Computed values

intermetallic Ti4RhCu3 [P4mm] was studied in rMS-RPBEl, where its density of states within about 0.2 eV of the Fermi level equals 0.673 states/eV per atom.

BaAgGa [P4/nmm] was studied in DFT (r2SCAN), where its density of states within about 0.2 eV of the Fermi level equals 0.783 states/eV per atom, its Drude plasma energy (mean over directions) equals 3.658 eV, its Drude plasma energy (in the basal plane) equals 4.319 eV, its Drude plasma energy (along c) equals 1.685 eV, its resistivity times mean free path, ρλ (mean over directions) equals 17.39 10⁻¹⁶ Ω m² and its resistivity times mean free path, ρλ (in the basal plane) equals 12.46 10⁻¹⁶ Ω m².